Computed values

| crystal | space group | case | functional | remark | result |
|---|---|---|---|---|---|
| Ta4AlC3 | P63/mmc | - | r²SCAN | - | Ta 5d partial density of states at the Fermi level per eV per Ta atom 0.38; Al 3p partial density of states at the Fermi level per eV per Al atom 0.059; C 2p partial density of states at the Fermi level per eV per C atom 0.087 |
| HfTaSb | I4/mmm | 121Sb Mössbauer spectrum | r²SCAN | - | Sb isomer shift δ (vs. InSb) 2.83 mm/s; Sb Mössbauer quadrupole coupling constant e²qQ 0.30 mm/s; Vzz at the Sb nucleus -0.68 ×10²¹ V/m²; asymmetry parameter of the electric field gradient at Sb 0.00 |
| La4C7 | P21/c | - | r²SCAN | - | calculated VBM–CBM gap 0.8 eV |
| C₁₉H₁₀ClNO₄ | Cc | - | r²SCAN+rVV10 | - | effective electron mass at 4° to the a direction 4.5 m_0; electron effective mass along [010] 5.0 m_0; electron effective mass in a direction tilted 4 degrees from the perpendicular to the ab plane 18 m_0 |
| perrierite-type Sr₄Ti₅Si₄O₂₂ | C2/m | - | r²SCAN | - | per-axis rms displacement of Sr atoms from equilibrium at 298 K 0.085 angstrom; per-axis rms displacement of Ti atoms from equilibrium at 298 K 0.070 angstrom; per-axis rms displacement of Si atoms from equilibrium at 298 K 0.062 angstrom; per-axis rms displacement of O atoms from equilibrium at 298 K 0.084 angstrom |
| Zr₅Zn₄Al | P4/mmm | - | r²SCAN | - | stiffness matrix element C11 136 GPa; stiffness matrix element C12 99.2 GPa; stiffness matrix element C13 106 GPa; stiffness matrix element C33 128 GPa; stiffness matrix element C44 76.5 GPa; stiffness matrix element C66 74.1 GPa |
| Rb₂KFeOF₅ | I4mm | - | r²SCAN+U | - | density of states effective mass for electrons 1.7 m_0; conduction band effective density of states Nc at 300 K 5.7e+19 per cm³; absolute energy difference between the majority- and minority-spin conduction band edges 1.37 eV; effective hole mass 10 m_0; density of states effective mass of holes 14 m_0; effective density of states in the valence band at 300 K 1.3e+21 per cm³ |
| Sr₂CaSn₆ | C2/m | - | r²SCAN | - | V/N 31 Å^3/atom |
| KPO₃ (potassium metaphosphate) | P2₁/c | H interstitial defect (Hᵢ) | HSE06 | - | charge-state transition level (+/-) referenced to the VBM 4.48 eV; charge-state transition level (+/-) under the CBM 2.56 eV |
| BaSn₃O₄ | P6̄2c | electrons | r²SCAN + SOC | - | maximum power factor per unit relaxation time (PF/τ) at 300 K 13 ×10¹⁰ W/(m K² s); maximum power factor per unit relaxation time (PF/τ) at 600 K 29 ×10¹⁰ W/(m K² s); maximum power factor per unit relaxation time (PF/τ) at 900 K 44 ×10¹⁰ W/(m K² s) |
| Na₅GdMo₄O₁₆ | I4₁/a | - | r²SCAN | - | K/G 2.35; speed of longitudinal sound waves 4.60 km/s; transverse elastic wave velocity vt 2.40 km/s; average acoustic velocity 2.68 km/s; Debye temperature TD 329 K; κ_min 0.89 W/m·K |
| LaPdCuSi₂ | I4̄m2 | - | r²SCAN | - | ε1 at 633 nm -0.18; ε″(633 nm) 12 |
| Rh(001) on Ga2O3(01−12) (corundum structure) | - | - | r²SCAN+rVV10 with HSE06 band edges | - | electron Schottky barrier 1.57 eV |
| LaCu₃P₂ | C2/m | - | r²SCAN | - | bulk modulus K 89 GPa |
| Al₂TiI₄Br₄ | C2/m | - | r²SCAN+U+rVV10 | - | magnetic moment 0.0 μ_B/atom |
| rutile titanium(IV) oxide | - | migration of the Au interstitial, q = +3 | RPA+ on HSE06's orbitals | The test that the top is a first-order saddle didn't settle; this method missed its lab check | migration barrier along [0 0 1] 0.85 eV |
| 2H delafossite copper aluminum dioxide | - | +1.5% biaxial strain in the (10-10) plane, other dimensions held | HSE06 | - | average nearest-neighbor distance 1.901 angstrom; d_min(Al–first shell) 1.913 angstrom; longest center-to-vertex distance in the Al coordination polyhedron 1.931 angstrom |
| Cd₅Te₄S | R3m | carriers: both | HSE06 with spin-orbit coupling where it matters, over all directions | - | effective mass of electrons 0.14 m_0 |
| Na₂BrI | Imma | - | MACE-MPA-0 (machine-learned potential) | - | V/N 31 Å^3/atom |
| Ba₂TeSe₄ | P2₁/m | - | r²SCAN+rVV10 | - | hole effective mass along [101] 0.37 m_0; effective hole mass 12° away from the [101̄] direction 4.0 m_0; effective mass of holes in the b direction 6.5 m_0 |
| Sr5Mo2N7 | P-1 | - | r²SCAN + SOC | The undoped crystal's own electrons and holes change the coefficient by 10 μV/K or more up to 10¹⁸ per cm³ at 900 K, and the second set's often at heavier doping and lower temperature too. Those values hang on the gap, and on giving electrons and holes the same relaxation time. r2SCAN usually makes a gap too narrow. HSE06 gives these bands a gap of 2.09 eV; The holes are so heavy that they may hop rather than move in bands, which the calculation assumes | intrinsic Seebeck coefficient along the direction of highest electrical conductivity at 900 K -660 μV/K; undoped Seebeck coefficient along the second-best conducting direction at 900 K -689 μV/K; Seebeck coeff. (intrinsic, 3rd most conductive direction, 900 K) -799 μV/K |
| CaSi(PO4)2 | C2/m | - | r²SCAN shifted to the HSE06 gap | - | threshold energy for direct absorption of 1 per micrometer 8.18 eV; calculated energy difference ΔE (absorption onset minus band gap) 0.63 eV; threshold energy for direct absorption of 10 per micrometer 9.02 eV; coefficient of direct absorption for 589 nm light 0.00 per μm; photovoltaic efficiency limit of a 0.5 μm film from direct optical transitions 0.0 % |
| (001) PbYb₂S₄ surface | Pnma | terminated by Pb over S, S and 2 Yb | r²SCAN+rVV10 | - | electron work function 3.4 eV |
| MgTi₂O₅(110) on an InNbO₄(010) substrate | - | - | r²SCAN+rVV10 with HSE06 band edges | - | valence-band edge of MgTi₂O₅ above that of InNbO₄ 0.28 eV; conduction-band edge of MgTi₂O₅ above that of InNbO₄ -0.14 eV |
| Ag₂CuAlTe₄ | I4̄ | - | r²SCAN+rVV10 | - | centroid of the occupied Te 5s PDOS (EF = 0) -11.24 eV; Te 5p electron count per atom (filled states) 4.5; centroid of the occupied Te 5p PDOS (EF = 0) -2.63 eV |
| Sr₀.₆₅Ba₀.₃₅WO₄ | I4₁/a | random alloy | HSE06 | - | calculated band gap in the presence of spin-orbit coupling 6.11 eV; calculated bowing parameter b of the energy gap 0.10 eV |
| LiTlSeO₄ | P6₃ | - | r²SCAN | - | energy above the convex hull 3 meV per atom; cohesive energy of the solid 3.74 eV per atom; ρ 5.12 g cm⁻³; formation energy with SOC -1.207 eV per atom |
| alpha-quartz silicon(IV) oxide | - | Zn interstitial defect (Znᵢ) | DD-RSH-CAM | further charges may be stable | ZPL position for hole capture by a center of charge +1 6.81 eV; relaxation energy E_rel (hole capture, initial charge +1) 2.18 eV; peak emission energy Eem for hole capture at charge +1 (if radiative) 4.63 eV; emission bandwidth at 300 K for hole capture by a center of charge +1 0.96 eV |
| SrHgSi | P63/mmc | +2.4% uniaxial strain along [0001] | HSE06 | - | calculated VBM–CBM gap 0.0 eV |
| palmierite-type Ba₃Nb₂O₈ | - | Ge-for-Nb substitution (GeNb), 1 in 4 | PBEsol+SOC | - | total magnetic moment per cell 1 μB; maximum atom-resolved spin moment 0.303 μB; largest single-atom μ_orb (magnitude) 0.057 μB |
| BaGdAuS3 | Cmcm | - | r²SCAN | - | Vzz at the Ba nucleus -2.24 ×10²¹ V/m²; asymmetry parameter of the electric field gradient at Ba 0.20; magnitude of CQ(Ba) 12.8 MHz; highest nuclear quadrupole resonance frequency of barium 6.43 MHz; Vzz at the Gd nucleus 6.06 ×10²¹ V/m²; asymmetry parameter of the electric field gradient at Gd 0.13 |
| K3Sr(CO3)(PO4) | P21/m | - | HSE06 | - | calculated minimum direct band gap 5.96 eV; calculated band gap in the presence of spin-orbit coupling 5.95 eV |